We ran GGA-PBEsol on PbAlRe (P4/nmm) and found that its conventional cell volume (Z = 2) is 112.8 Å³. When Cu2Mg2Sr3As4 (P-3m1) is calculated with PET-OMat-S+D3(BJ) (machine-learned potential), the conventional cell volume (Z = 1) is 250.6 Å³ and the volume per atom is 22.78 Å³. We ran PET-MAD-S 1.6 (machine-learned potential) on HgPb4Te5 (I4/mmm) and found that its conventional cell volume (20 atoms) is 679.9 Å³. When ZnBeGe2As4 (I-42m) is calculated with PET-MAD-S 1.6 (machine-learned potential), the conventional cell volume (Z = 2) is 339.6 Å³ and the volume per atom is 21.23 Å³.